Calculated properties

With DFT-HSE06, we obtain for a random substitutional alloy of Cu2Cd0.083Zn0.917GeSe4 (#121) an Eg to the CB edge at the BZ-boundary k-point (0.5, 0.5, 0) of 1.05 eV.
Calculations on a random substitutional alloy of MgSi0.625Ge0.375P2 (#122) with DFT-HSE06 yield an energy of the lowest conduction band near the k-point (0.1, 0, 1) above the valence-band top of 2.33 eV.
Calculations on a random alloy of Ga0.756In0.244Sb (F-43m) with DFT-HSE06 yield a L-point conduction-band edge relative to the valence-band top of 1.00 eV.
Calculations on a random substitutional alloy of ZnSiAsP (#122) with DFT-HSE06 yield an energy of the lowest conduction band near the k-point (0.07, 0, 1) above the valence-band top of 1.99 eV.
With DFT-HSE06, we obtain for a random substitutional alloy of ZnSnSb1.5P0.5 (#122) an Eg to the CB edge at the BZ-boundary k-point (0.5, 0.5, 0) of 0.91 eV and an Eg to the CB edge at the BZ-boundary k-point (0, 0, 1) of 1.10 eV.
Calculations on a random alloy of Sr0.333Ca0.667Ta2O6 (Pnma) with DFT-HSE06 yield an energy of the lowest conduction band near the k-point (0, 0.25, 0) above the valence-band top of 5.30 eV.
Calculations on a random substitutional alloy of GaP0.745As0.255 (#216) with DFT-HSE06 yield a L-point conduction-band edge relative to the valence-band top of 2.28 eV and an energy of the lowest conduction band near the k-point (0.35, 0.35, 0.35) above the valence-band top of 2.48 eV.
With DFT-HSE06, we obtain for a random substitutional alloy of Be0.5Zn0.5SiN2 (#33) an energy of the lowest conduction band near the k-point (0, 0, 0.34) above the valence-band top of 6.44 eV and an energy of the lowest conduction band near the k-point (0, 0.35, 0) above the valence-band top of 6.53 eV.
Calculations on a random substitutional alloy of GaSb0.756P0.244 (#216) with DFT-HSE06 yield a L-point conduction-band edge relative to the valence-band top of 1.18 eV, an energy of the lowest conduction band near the k-point (0.35, 0.35, 0.35) above the valence-band top of 1.33 eV and an energy of the lowest conduction band near the k-point (0.85, 0, 0) above the valence-band top of 1.43 eV.
Calculations on a random substitutional alloy of In0.667Sc5.333WO12 (#148) with DFT-HSE06 yield an energy of the lowest conduction band near the k-point (0.33, 0.5, 0.05) above the valence-band top of 4.65 eV and an Eg to the CB edge at the BZ-boundary k-point (0, 1, 0.5) of 4.76 eV.